{"formula": "rhombohedral ZrTi3Te8", "sg": "R-3m", "case": "[1-100] axis strained uniaxially by -1%", "xc": "PBEsol+DMFT", "electronic specific heat coefficient Cel/T [mJ/(mol K²)]": 9.32}
{"formula": "monoclinic SrCuInSe3", "sg": "P2_1/m", "xc": "r²SCAN+rVV10", "vib. entropy (50 K) [J/(mol K)]": 33.6, "vib. entropy (100 K) [J/(mol K)]": 96.0, "vib. entropy (200 K) [J/(mol K)]": 185.4, "vib. entropy (298 K) [J/(mol K)]": 241.8, "vib. entropy (600 K) [J/(mol K)]": 345.0, "vib. entropy (1000 K) [J/(mol K)]": 420.6}
{"formula": "rhombohedral TaW2N3", "sg": "R32", "xc": "GGA-PBEsol", "direction-averaged CLTE at room temperature [×10⁻⁶ K⁻¹]": 6.091, "average Grüneisen parameter at room temperature": 2.197, "isobaric heat capacity at room temperature [J/(mol K)]": 122.16, "standard entropy at 298.15 K [J/(mol K)]": 125.88}
{"formula": "Ti6NbZn5", "sg": "Cmmm", "xc": "r²SCAN", "energy above the hull (EAH) [meV/atom]": 34, "cohesive energy per atom [eV per atom]": 3.68, "density of states at the Fermi level [per eV per atom]": 0.71, "band-structure Sommerfeld coefficient γ_band [mJ/(mol K²)]": 19.9, "mass density [g cm⁻³]": 6.23}